Simulation summary

At the HSE06 with spin–orbit coupling level, AuTeI (space group P21/c) shows a Seebeck coefficient at zero doping and 600 K with 1/τ(E) ∝ DOS(E) of 427 μV K⁻¹ and a Seebeck coefficient at zero doping and 900 K with 1/τ(E) ∝ DOS(E) of 249 μV K⁻¹.
According to r2SCAN with spin–orbit coupling, Ag$_2$CdSiTe$_2$Se$_2$ (space group Fmm2, #42) (remark: The undoped crystal's own electrons and holes change the coefficient by 10 μV/K or more up to 10¹⁸ per cm³ at 600 K and up to 10¹⁹ at 900 K, and the second set's often at heavier doping and lower temperature too. Those values, of which some even have their sign reversed, hang on the gap, and on giving electrons and holes the same relaxation time. r2SCAN usually makes a gap too narrow. HSE06 gives these bands a gap of 0.91 eV) has a Seebeck coefficient at zero doping and 300 K with 1/τ(E) ∝ DOS(E) of -746 μV K⁻¹, a Seebeck coefficient at zero doping and 600 K with 1/τ(E) ∝ DOS(E) of -364 μV K⁻¹ and a Seebeck coefficient at zero doping and 900 K with 1/τ(E) ∝ DOS(E) of -234 μV K⁻¹.
According to r2SCAN with spin–orbit coupling, Ca$_2$Pd$_3$Ge (space group R$\bar{3}$m, #166) (remark: The undoped crystal's own electrons and holes change the coefficient by 10 μV/K or more up to 10²¹ per cm³ at 300 K, up to 10²¹ at 600 K and up to 10²¹ at 900 K, and the second set's often at heavier doping and lower temperature too. Those values, of which some even have their sign reversed, hang on the overlap, and on giving electrons and holes the same relaxation time) has a Seebeck coefficient at zero doping and 300 K with 1/τ(E) ∝ DOS(E) of 0 μV K⁻¹, a Seebeck coefficient at zero doping and 600 K with 1/τ(E) ∝ DOS(E) of 4 μV K⁻¹ and a Seebeck coefficient at zero doping and 900 K with 1/τ(E) ∝ DOS(E) of 6 μV K⁻¹.
According to HSE06 with spin–orbit coupling, AgCuCdSiSe$_4$ (space group I$\bar{4}$, #82) has a Seebeck coefficient at zero doping and 900 K with 1/τ(E) ∝ DOS(E) of -730 μV K⁻¹.
According to HSE06 with spin–orbit coupling, half-Heusler ScPdBi (space group F-43m) has a Seebeck coefficient at zero doping and 300 K with 1/τ(E) ∝ DOS(E) of 391 μV K⁻¹, a Seebeck coefficient at zero doping and 600 K with 1/τ(E) ∝ DOS(E) of 216 μV K⁻¹ and a Seebeck coefficient at zero doping and 900 K with 1/τ(E) ∝ DOS(E) of 159 μV K⁻¹.
At the HSE06 with spin–orbit coupling level, PdPtS$_2$ (space group Pmmm, #47) shows a Seebeck coefficient at zero doping and 600 K with 1/τ(E) ∝ DOS(E) of -576 μV K⁻¹ and a Seebeck coefficient at zero doping and 900 K with 1/τ(E) ∝ DOS(E) of -415 μV K⁻¹.
According to r2SCAN with spin–orbit coupling, Ga$_2$Te$_5$ (space group Cc, #9) (remark: The undoped crystal's own electrons and holes change the coefficient by 10 μV/K or more up to 10¹⁹ per cm³ at 900 K, and the second set's often at heavier doping and lower temperature too. Those values hang on the gap, and on giving electrons and holes the same relaxation time. r2SCAN usually makes a gap too narrow. HSE06 gives these bands a gap of 1.11 eV) has a Seebeck coefficient at zero doping and 600 K with 1/τ(E) ∝ DOS(E) of -229 μV K⁻¹ and a Seebeck coefficient at zero doping and 900 K with 1/τ(E) ∝ DOS(E) of -244 μV K⁻¹.
According to r2SCAN with spin–orbit coupling, Cu$_3$AsS$_4$ (space group I$\bar{4}$2m, #121) (remark: The undoped crystal's own electrons and holes change the coefficient by 10 μV/K or more up to 10²⁰ per cm³ at 300 K, up to 10²⁰ at 600 K and up to 10²¹ at 900 K, and the second set's often at heavier doping and lower temperature too. Those values hang on the overlap, and on giving electrons and holes the same relaxation time. r2SCAN can close a real gap. HSE06 gives these bands a gap of 0.72 eV) has a Seebeck coefficient at zero doping and 300 K with 1/τ(E) ∝ DOS(E) of -79 μV K⁻¹, a Seebeck coefficient at zero doping and 600 K with 1/τ(E) ∝ DOS(E) of -56 μV K⁻¹ and a Seebeck coefficient at zero doping and 900 K with 1/τ(E) ∝ DOS(E) of -36 μV K⁻¹.
At the HSE06 with spin–orbit coupling level, Pb$_2$Bi$_2$Se$_5$ (space group P$\bar{3}$m1, #164) shows a Seebeck coefficient at zero doping and 300 K with 1/τ(E) ∝ DOS(E) of -325 μV K⁻¹, a Seebeck coefficient at zero doping and 600 K with 1/τ(E) ∝ DOS(E) of -220 μV K⁻¹ and a Seebeck coefficient at zero doping and 900 K with 1/τ(E) ∝ DOS(E) of -161 μV K⁻¹.
According to HSE06 with spin–orbit coupling, AgAl5Te8 (space group P-42m) has a Seebeck coefficient at zero doping and 900 K with 1/τ(E) ∝ DOS(E) of -573 μV K⁻¹.
At the r2SCAN with spin–orbit coupling level, SrCd$_2$P$_2$ (space group P$\bar{3}$m1, #164) shows a Seebeck coefficient at zero doping and 600 K with 1/τ(E) ∝ DOS(E) of -883 μV K⁻¹ and a Seebeck coefficient at zero doping and 900 K with 1/τ(E) ∝ DOS(E) of -574 μV K⁻¹.
At the HSE06 with spin–orbit coupling level, ordered Hg$_{0.5}$Cd$_{0.5}$Te (space group Cm, #8) shows a Seebeck coefficient at zero doping and 300 K with 1/τ(E) ∝ DOS(E) of -746 μV K⁻¹, a Seebeck coefficient at zero doping and 600 K with 1/τ(E) ∝ DOS(E) of -360 μV K⁻¹ and a Seebeck coefficient at zero doping and 900 K with 1/τ(E) ∝ DOS(E) of -235 μV K⁻¹.
According to r2SCAN with spin–orbit coupling, 2H-WS2 (space group P63/mmc) (remark: The undoped crystal's own electrons and holes change the coefficient by 10 μV/K or more up to 10¹⁸ per cm³ at 900 K, and the second set's often at heavier doping and lower temperature too. Those values hang on the gap, and on giving electrons and holes the same relaxation time. r2SCAN usually makes a gap too narrow. HSE06 gives these bands a gap of 1.60 eV) has a Seebeck coefficient at zero doping and 600 K with 1/τ(E) ∝ DOS(E) of 817 μV K⁻¹ and a Seebeck coefficient at zero doping and 900 K with 1/τ(E) ∝ DOS(E) of 572 μV K⁻¹.
At the HSE06 with spin–orbit coupling level, BaAu$_2$SnS$_4$ (space group I222, #23) shows a Seebeck coefficient at zero doping and 900 K with 1/τ(E) ∝ DOS(E) of -265 μV K⁻¹.
According to r2SCAN with spin–orbit coupling, Zr3Ni2Pd2Sb4 (space group Pm) (remark: The undoped crystal's own electrons and holes change the coefficient by 10 μV/K or more up to 10²¹ per cm³ at 300 K, up to 10²¹ at 600 K and up to 10²¹ at 900 K, and the second set's often at heavier doping and lower temperature too. Those values, of which some even have their sign reversed, hang on the overlap, and on giving electrons and holes the same relaxation time. HSE06 gives these bands no gap) has a Seebeck coefficient at zero doping and 300 K with 1/τ(E) ∝ DOS(E) of 21 μV K⁻¹, a Seebeck coefficient at zero doping and 600 K with 1/τ(E) ∝ DOS(E) of 28 μV K⁻¹ and a Seebeck coefficient at zero doping and 900 K with 1/τ(E) ∝ DOS(E) of 25 μV K⁻¹.
At the HSE06 with spin–orbit coupling level, Ca$_6$Sn$_2$NF (space group Fm$\bar{3}$m, #225) shows a Seebeck coefficient at zero doping and 300 K with 1/τ(E) ∝ DOS(E) of 54 μV K⁻¹, a Seebeck coefficient at zero doping and 600 K with 1/τ(E) ∝ DOS(E) of 15 μV K⁻¹ and a Seebeck coefficient at zero doping and 900 K with 1/τ(E) ∝ DOS(E) of -5 μV K⁻¹.